First-principles data

Hg5W18O54 [P31m] by HSE06 hybrid DFT → energy of formation -1.94 eV/atom
half-Heusler ZrNiSn [F-43m] by HSE06 hybrid DFT → energy of formation -0.80 eV/atom
strontium molybdenum tungsten sulfide SrMo3W3S8 [No. 1] by MACE-MPA-0 (machine-learned potential) → energy of formation -0.81 eV/atom
YbAg [Pnma] by r2SCAN meta-GGA → energy of formation -0.34 eV/atom
Al7N3P3As [No. 44] by SOGGA (remark: doubtful: it includes the strain energy of another functional's geometry) → energy of formation -0.63 eV/atom
hafnium zirconium selenide HfZr2Se6 [No. 148] by PET-MAD-S 1.6 (machine-learned potential) (remark: doubtful: it includes the strain energy of another functional's geometry) → energy of formation -1.56 eV/atom
gold plutonium iodide AuPuI6 [No. 2] by r²SCAN+rVV10 → energy of formation -0.70 eV/atom
Cd5ZnSSe5 [No. 146] by DFT (PBEsol) → energy of formation -0.60 eV/atom
MnCr2AsO8 [No. 65] by r²SCAN+U → energy of formation -1.89 eV/atom
lanthanum manganese scandium sulfide La2MnScS6 [No. 14] by r2SCAN meta-GGA → energy of formation -2.04 eV/atom
strontium platinum antimonide SrPtSb [No. 194] by PBEsol+SOC (remark: doubtful: it includes the strain energy of another functional's geometry) → energy of formation -0.88 eV/atom
WMoSi [Pmmn] by PET-MAD-S 1.6 (machine-learned potential) → energy of formation -0.16 eV/atom